Simulation summary

crystal, symmetry, theory, result
MnSi3P3, P2_1, r2SCAN meta-GGA, energy above the ground-state hull 83 meV atom⁻¹; cohesive energy per atom 4.10 eV per atom; density of states at the Fermi level 0.21 per eV per atom; band value of the electronic specific heat coefficient 3.36 mJ/(mol K²); density 3.36 g/cm3
Cr-Mn-Fe-Al compound Cr2MnFeAl2, P4mm, r2SCAN meta-GGA, energy above the ground-state hull 133 meV atom⁻¹; cohesive energy per atom 3.75 eV per atom; density of states at the Fermi level 0.44 per eV per atom; band value of the electronic specific heat coefficient 6.18 mJ/(mol K²); density 5.44 g/cm3
Sr3TaAs4, Pnma, r2SCAN+rVV10, energy above the ground-state hull 67 meV atom⁻¹; cohesive energy per atom 4.37 eV per atom; density of states at the Fermi level 0.10 per eV per atom; band value of the electronic specific heat coefficient 1.92 mJ/(mol K²); density 5.52 g/cm3; formation energy E_f calculated with spin–orbit coupling (SOC) -1.072 eV per atom
La-Pd compound LaPd8, I4/mmm, r2SCAN meta-GGA, energy above the ground-state hull 49 meV atom⁻¹; cohesive energy per atom 4.43 eV per atom; density of states at the Fermi level 0.96 per eV per atom; band value of the electronic specific heat coefficient 20.43 mJ/(mol K²); density 11.06 g/cm3
ZrIrSi, P-62m, r2SCAN meta-GGA, energy above the ground-state hull 36 meV atom⁻¹; cohesive energy per atom 6.99 eV per atom; density of states at the Fermi level 0.46 per eV per atom; band value of the electronic specific heat coefficient 3.24 mJ/(mol K²); density 10.8 g/cm3; formation energy E_f calculated with spin–orbit coupling (SOC) -1.158 eV per atom
Ba-Pt-Au-Bi compound BaPtAuBi2, P2_1/m, r2SCAN+rVV10, energy above the ground-state hull 0.0 meV atom⁻¹; cohesive energy per atom 4.11 eV per atom; density of states at the Fermi level 0.31 per eV per atom; band value of the electronic specific heat coefficient 3.65 mJ/(mol K²); density 11.64 g/cm3; formation energy E_f calculated with spin–orbit coupling (SOC) -0.610 eV per atom
titanium gallium arsenide (Ti5Ga2As2), Cmce, r2SCAN meta-GGA, energy above the ground-state hull 8 meV atom⁻¹; cohesive energy per atom 4.67 eV per atom; density of states at the Fermi level 0.61 per eV per atom; band value of the electronic specific heat coefficient 12.87 mJ/(mol K²); density 5.96 g/cm3
Y-V-Fe compound Y2V2Fe15, R-3m, r2SCAN meta-GGA, energy above the ground-state hull 55 meV atom⁻¹; cohesive energy per atom 4.62 eV per atom; density of states at the Fermi level 0.55 per eV per atom; band value of the electronic specific heat coefficient 24.7 mJ/(mol K²); density 7.00 g/cm3
Nb-V-Pt compound Nb5VPt2, P-4m2, r2SCAN meta-GGA, energy above the ground-state hull 15 meV atom⁻¹; cohesive energy per atom 6.47 eV per atom; density of states at the Fermi level 1.03 per eV per atom; band value of the electronic specific heat coefficient 19.44 mJ/(mol K²); density 11.18 g/cm3; formation energy E_f calculated with spin–orbit coupling (SOC) -0.457 eV per atom
Mg-Cu-In compound Mg4CuIn3, P4/mmm, r2SCAN meta-GGA, energy above the ground-state hull 27 meV atom⁻¹; cohesive energy per atom 2.35 eV per atom; density of states at the Fermi level 0.35 per eV per atom; band value of the electronic specific heat coefficient 6.72 mJ/(mol K²); density 5.04 g/cm3
WTeSe, C2/m, r2SCAN+rVV10, energy above the ground-state hull 16 meV atom⁻¹; cohesive energy per atom 4.88 eV per atom; density of states at the Fermi level 0.23 per eV per atom; band value of the electronic specific heat coefficient 1.62 mJ/(mol K²); density 9.03 g/cm3; formation energy E_f calculated with spin–orbit coupling (SOC) -0.330 eV per atom
La2RhIrB2N2, P-4m2, r2SCAN meta-GGA, energy above the ground-state hull 0.0 meV atom⁻¹; cohesive energy per atom 6.55 eV per atom; density of states at the Fermi level 0.19 per eV per atom; band value of the electronic specific heat coefficient 3.52 mJ/(mol K²); density 9.14 g/cm3; formation energy E_f calculated with spin–orbit coupling (SOC) -1.244 eV per atom
ThSb, Pm-3m, r2SCAN+rVV10, energy above the ground-state hull 137 meV atom⁻¹; cohesive energy per atom 5.52 eV per atom; density of states at the Fermi level 0.52 per eV per atom; band value of the electronic specific heat coefficient 2.42 mJ/(mol K²); density 10.23 g/cm3; formation energy E_f calculated with spin–orbit coupling (SOC) -0.947 eV per atom
Sc-In compound Sc4In3, R-3, r2SCAN meta-GGA, energy above the ground-state hull 34 meV atom⁻¹; cohesive energy per atom 3.82 eV per atom; density of states at the Fermi level 0.81 per eV per atom; band value of the electronic specific heat coefficient 13.44 mJ/(mol K²); density 5.48 g/cm3
lanthanum platinum indium silicide (La2Pt4In3Si), P-4m2, r2SCAN meta-GGA, energy above the ground-state hull 141 meV atom⁻¹; cohesive energy per atom 5.13 eV per atom; density of states at the Fermi level 0.56 per eV per atom; band value of the electronic specific heat coefficient 13.2 mJ/(mol K²); density 10.88 g/cm3; formation energy E_f calculated with spin–orbit coupling (SOC) -0.858 eV per atom
Sr-Ag-Ga compound SrAg3Ga9, C2/m, r2SCAN meta-GGA, energy above the ground-state hull 114 meV atom⁻¹; cohesive energy per atom 2.84 eV per atom; density of states at the Fermi level 0.31 per eV per atom; band value of the electronic specific heat coefficient 9.6 mJ/(mol K²); density 7.03 g/cm3